Computed values

- CuY6Te5 [C2/m, monoclinic]: r²SCAN+rVV10 R(450 nm) 25 %, R(550 nm) 25 %, R(633 nm) 26 %, R(650 nm) 27 %
- Al2AuAgCa [Imm2, orthorhombic]: DFT-r2SCAN R(450 nm) 57 %, R(550 nm) 68 %, R(633 nm) 71 %, R(650 nm) 71 %
- W13Mo3 [Amm2]: DFT-r2SCAN R(450 nm) 52 %, R(550 nm) 57 %, R(633 nm) 55 %, R(650 nm) 55 %
- RuCrO4 [I41md, tetragonal]: r²SCAN+U R(450 nm) 22 %, R(550 nm) 23 %, R(633 nm) 31 %, R(650 nm) 33 %
- Al11Y3 [Immm, orthorhombic]: DFT-r2SCAN R(450 nm) 65 %, R(550 nm) 65 %, R(633 nm) 65 %, R(650 nm) 65 %
- Pt6Sc5Ca [Cmmm, orthorhombic]: DFT-r2SCAN R(450 nm) 31 %, R(550 nm) 57 %, R(633 nm) 60 %, R(650 nm) 62 %
- CrRu3Ga2 [P4/mmm]: DFT-r2SCAN R(450 nm) 55 %, R(550 nm) 54 %, R(633 nm) 58 %, R(650 nm) 58 %
- Ru2ThB2 [Fddd, orthorhombic]: DFT-r2SCAN R(450 nm) 48 %, R(550 nm) 49 %, R(633 nm) 54 %, R(650 nm) 54 %